Computed values

| Crystal | Symmetry | System | Functional | Intragranular κ_lat along the a axis (grain size 100 nm) [W/(m K)] | Intragrain lattice thermal conductivity along b for a grain size of 100 nm [W/(m K)] | Lattice thermal conductivity along the c axis within a single 100 nm grain [W/(m K)] |
|---|---|---|---|---|---|---|
| AgNi2VS4 | P-42m | 600 K | r2SCAN meta-GGA | 0.76 | 0.76 | 0.54 |
| Al2SnO4 | Ama2 | 600 K | r2SCAN meta-GGA | 2.1 | 2.5 | 2.2 |
| Tb(SeO3)Cl | Pnma | 300 K | r2SCAN meta-GGA | 0.86 | 2.7 | 1.4 |
| Y3AlO6 | R-3 | 600 K | r2SCAN meta-GGA | 3.7 | 3.7 | 3.1 |
| La3MoO6 | R-3 | 300 K | r2SCAN+U | 4.2 | 4.2 | 2.9 |
| CaZnP | C2/m | 600 K | r2SCAN meta-GGA | 2.5 | 2.0 | 1.6 |
| Zn4MnSe5 | R3m | 300 K | r2SCAN meta-GGA | 6.5 | 6.5 | 4.1 |
| La4Al2O9 | P21/c | at 600 K | r2SCAN meta-GGA | 1.4 | 1.2 | 1.2 |